Computed values

LDA predicts that AlGaSb2 (I-42d) has a unit-cell volume of 447.8 Å³ and a number of formula units Z of 4.